YInBr₄ (C2/m) by r²SCAN+rVV10 => valence band DOS mass 2.3 m_e, effective valence band density of states (300 K) 9e+19 cm⁻³, VB1–VB2 splitting 1.12 eV
Pr₄O₃Br₄ (Pmm2) by r²SCAN => valence band DOS mass 5.6 m_e, effective valence band density of states (300 K) 3.3e+20 cm⁻³